DFT results

At the LDA level, orthorhombic ZnSb (space group Pbca) shows a unit cell volume (Z = 8) of 370.2 Å³.
According to r²SCAN, tetragonal CaLi₂O₄Si (space group I4̄2m, no. 121) has a conventional cell volume (16 atoms) of 163.4 Å³ and a volume per atom of 10.21 Å³.
According to PBE+D3(BJ), SnS2 (space group I-42d) has a volume of the conventional unit cell (12 atoms) of 317.5 Å³.
According to r²SCAN, orthorhombic BNbOs (space group Pbam, no. 55) has a conventional cell volume (Z = 12) of 442.1 Å³.
At the PET-OMat-S (machine-learned potential) level, monoclinic Hf₂O₇V₂ (space group C2/m, no. 12) shows a unit cell volume (Z = 2) of 308.7 Å³.
At the HSE06 level, cubic PdSrTe (space group F4̄3m, no. 216) shows a unit cell volume (12 atoms) of 326.2 Å³.
At the r²SCAN+U level, monoclinic CuFeO₃ (space group C2/m, no. 12) shows a unit cell volume (Z = 4) of 206.6 Å³.
According to PBEsol, CaAl2Si2-type As₂BaCd₂ has a cell volume (Z = 1) of 134.7 Å³.
According to r²SCAN, orthorhombic Bi₂CuPd₅ (space group Pmma, no. 51) has a unit cell volume (16 atoms) of 273.0 Å³.
At the PBEsol level, tetragonal Ag₃CoZr₄ (space group P4/mmm, no. 123) shows a cell volume (8 atoms) of 145.3 Å³.
At the HSE06 level, cubic Ag₃PSe₄ (space group P4̄3m, no. 215) shows a volume of the unit cell of 204.8 Å³ and a number of atoms in the cell of 8.
According to LDA, Y2Au2Ga (space group Cmmm) has a unit cell volume (Z = 2) of 208.3 Å³.
According to AM05, cubic NbV (space group Fd3̄m, no. 227) has a conventional cell volume of 245.8 Å³ and a number of atoms in the cell of 16.
According to HSE06+D3, Ba2B6O9(OH)4 (space group P21) has a conventional cell volume (50 atoms) of 485.0 Å³.
According to HSE06, monoclinic K₂NbO₆Ta (space group Cm, no. 8) has a volume of the unit cell of 256.4 Å³ and a number of formula units Z of 2.
According to PBEsol, monoclinic CoGe₂Zr₂ (space group C2/m, no. 12) has a unit cell volume (Z = 4) of 328.2 Å³ and a volume per atom of 16.41 Å³.